Computed values

BiRu$_2$O$_6$ (space group #162); PBEsol+DMFT; maximum long-time d-shell magnetic moment in the paramagnetic phase: 1.511 μ_B; largest equal-time local magnetic moment of any d shell: 2.068 μ_B; QP mass enhancement: 3.234
MnPb$_2$TeO$_6$ (space group #225); HSE (remark: not the ground state; without LO-TO splitting); maximum zone-center phonon frequency (no LO-TO splitting): 755 1/cm
Mn3Fe3Si2 (space group R3m); r²SCAN; percentage change in lattice constant a for a volume change of 1%: 0.32; percent change in lattice parameter c per 1% change in volume: 0.36
C$_{14}$H$_{14}$MnN$_2$O$_5$S$_2$ (space group #15); r²SCAN+rVV10; ΔH$_f$: -0.35 eV/atom
L12 Rh$_3$Ti, (110) plane strained biaxially by +3.6%, remaining dimensions unchanged; r²SCAN; average Fermi velocity: 3.836 10⁵ m/s; E(ε) − E(0): 59.63 meV atom⁻¹; direction-averaged in-plane stress σ$_{ip}$ (positive for tension): 17.82 GPa
Al$_9$Ag$_2$Y$_3$ (space group #71); r²SCAN; density of electronic states at ε$_F$: 0.28 per eV per atom
C12N2F10 (space group C2/c); r²SCAN+rVV10; ΔH$_f$: -0.68 eV/atom
MnZnSi (space group #129); r²SCAN (remark: not the ground state); speed of sound (shear waves, polycrystal): 3.197 km/s; Debye temperature Θ$_D$ from the average sound velocity: 442.8 K
Ba$_2$TeF$_2$ (space group #139), absolute temperature 300 K; r²SCAN+rVV10; median free path of the heat carriers: 20 nm; median velocity of the phonons responsible for heat conduction: 1.8 km/s; median lifetime of heat-carrying phonons: 11 ps
Sr4CdF10 (space group I4/m); r²SCAN; V$_{zz}$(Sr): 1.08 ×10²¹ V/m²; EFG asymmetry parameter η at the Sr site: 0.79; absolute value of the nuclear quadrupole coupling constant of strontium: 7.97 MHz; highest ν$_{NQR}$(Sr): 1.26 MHz; V$_{zz}$(Cd): 0.064 ×10²¹ V/m²; EFG asymmetry parameter η at the Cd site: 0.00
SnY$_2$Si (space group #11); r²SCAN; ε$_1$ at 633 nm: 7.7; ε″(633 nm): 13
LiTl2MoCl6 (space group R-3m); r²SCAN+U+rVV10; ΔH$_f$: -1.43 eV/atom
Ni$_4$La$_2$As$_3$P (space group #115); r²SCAN; shear modulus of elasticity: 61.5 GPa; modulus of elasticity in tension: 159 GPa; Poisson ratio: 0.29; theoretical density: 7.66 g/cm^3; bulk modulus −V(∂P/∂V): 126 GPa; A$_U$: 0.10
NbSnScO$_6$ (space group #102), absolute temperature 300 K; r²SCAN; phonon frequency below which 50% of the heat is carried for a grain size of 100 nm: 107 1/cm; phonon frequency below which 90% of the heat is carried for a grain size of 100 nm: 248 1/cm
AuAsSe$_4$ (space group #2); r²SCAN+rVV10; m$_h$* at 7° from [111]: 0.89 m_0; m$_h$* at 14° from [11−1]: 1.4 m_0; m$_h$* at 12° from [1−10]: 3.1 m_0
Cu$_2$Sr$_2$SeSF$_2$ (space group #99); r²SCAN; energy spacing of the two uppermost valence bands: 0.00 eV
Ag$_3$Gd$_2$CsTe$_5$ (space group #63); r²SCAN+rVV10 shifted to the HSE06 gap; index of refraction along a at a wavelength of 589 nm: 3.47; n$_b$(589 nm): 3.43; real part of the refractive index for E ∥ c at 589 nm: 3.76
non-crystalline Zn$_{0.62}$Al$_{0.38}$O$_{1.19}$; r²SCAN+rVV10 (remark: a learned potential made the glass); mass per unit volume: 4.41 g/cm^3
CuGeO$_3$ (space group #2); r²SCAN; net magnetization: 0.00 μB/atom
NiCo$_5$Ti$_4$ (space group #123); r²SCAN + SOC; orbital contribution to the Ni magnetic moment with spins oriented along the c axis: 0.072 μ_B; Ni orbital moment for magnetization along the a axis: 0.042 μ_B
Mg2(BO3)F (space group Pnma), Li on Mg's site, site 4c at 0.13 0.25 0.57, in the growth that favours it most; r²SCAN with HSE06 band edges (remark: further charges may be stable); defect formation energy at the valence band maximum (q = 0): 0.55 eV; defect formation energy at the valence band maximum (q = -1): 2.60 eV
FePt5P (space group P4/mmm); r²SCAN; number of electrons in occupied 3d states per Fe atom: 6.3; barycentre of the filled part of the Fe 3d band referenced to the Fermi energy: -4.70 eV; number of electrons in occupied 5d states per Pt atom: 9.0; barycentre of the filled part of the Pt 5d band referenced to the Fermi energy: -3.96 eV; number of electrons in occupied 3p states per P atom: 3.5; barycentre of the filled part of the P 3p band referenced to the Fermi energy: -6.60 eV
YAgSSe (space group Cmm2); MACE-MPA-0 (machine-learned potential); frequency of the lowest Γ-point optical mode (negative values denote imaginary frequencies): 41.28 1/cm
HgSbAs (space group #12); r²SCAN+rVV10; average volume per atom: 26.8 Å³ per atom